Computed values

orthorhombic La₆Mg₅Sb in Cmmm | r²SCAN | density of states at the Fermi level: 0.78 per eV per atom
tetragonal Ga₂MgPd₂ in P4/mbm | r²SCAN | density of states at the Fermi level: 0.23 per eV per atom
La6AuIn in I4/mmm | r²SCAN | density of states at the Fermi level: 1.03 per eV per atom
rhombohedral GeRu₄V₃ in R-3m | r²SCAN | density of states at the Fermi level: 0.74 per eV per atom
hexagonal CoSb₂Y₆ in P-62m | r2SCAN+rVV10 | density of states at the Fermi level: 0.54 per eV per atom
LaPt4In6 in I-42m | r²SCAN | density of states at the Fermi level: 0.18 per eV per atom
hexagonal AuInMg in P-62m | r²SCAN | density of states at the Fermi level: 0.37 per eV per atom
orthorhombic B₄Fe₃ in Immm | r²SCAN | density of states at the Fermi level: 0.26 per eV per atom
trigonal Co₃GeMn₂ in P-3m1 | r²SCAN | density of states at the Fermi level: 0.45 per eV per atom
monoclinic Al₂Ca₃Pd₄ in C2/m | r²SCAN | density of states at the Fermi level: 0.45 per eV per atom
orthorhombic Ag₉In₃Sr₂ in Cmcm | r²SCAN | density of states at the Fermi level: 0.32 per eV per atom
SrY4Te6 in Cmcm | r2SCAN+rVV10 | density of states at the Fermi level: 0.33 per eV per atom
hexagonal CoSn₂Ti₆ in P-62m | r²SCAN | density of states at the Fermi level: 0.51 per eV per atom
La4InAl3 in R-3m | r²SCAN | density of states at the Fermi level: 0.31 per eV per atom
trigonal AsIn₂ in P-3m1 | r2SCAN+rVV10 | density of states at the Fermi level: 0.30 per eV per atom
hexagonal AgAlLa in P-62m | r²SCAN | density of states at the Fermi level: 0.65 per eV per atom
CaMg15 in P-6m2 | r²SCAN | density of states at the Fermi level: 0.45 per eV per atom
tetragonal P₂PrRh₂ in P4/nmm | r²SCAN | density of states at the Fermi level: 0.46 per eV per atom
FeRhIr in I4mm | r²SCAN | density of states at the Fermi level: 0.96 per eV per atom
Nd2Ni12As7 in P-6 | r²SCAN | density of states at the Fermi level: 0.47 per eV per atom
Mg5AuGa4 in P4/mmm | r²SCAN | density of states at the Fermi level: 0.32 per eV per atom
rhombohedral NiTeZn in R3m | r2SCAN+rVV10 | density of states at the Fermi level: 0.56 per eV per atom
tetragonal AsIrPd in P4/nmm | r²SCAN | density of states at the Fermi level: 0.13 per eV per atom
orthorhombic In₆TiZr₅ in Immm | r²SCAN | density of states at the Fermi level: 0.58 per eV per atom
Ta5Nb4Mo in P4/mmm | r²SCAN | density of states at the Fermi level: 1.25 per eV per atom
TiS in I41md | r²SCAN | density of states at the Fermi level: 0.051 per eV per atom
TaMnPd14 in P4/mmm | r²SCAN | density of states at the Fermi level: 0.78 per eV per atom
orthorhombic Ge₂Ni₄Sc₂Si₂Zr in Immm | r²SCAN | density of states at the Fermi level: 0.65 per eV per atom
orthorhombic NiSc in Pnma | r²SCAN | density of states at the Fermi level: 0.70 per eV per atom
trigonal As₂Hf₃P₂Ti in P3m1 | r²SCAN | density of states at the Fermi level: 0.28 per eV per atom
Pu6P5Cl in C2/m | r²SCAN | density of states at the Fermi level: 0.86 per eV per atom
tetragonal MnCuAs in P4/nmm | r²SCAN | density of states at the Fermi level: 0.13 per eV per atom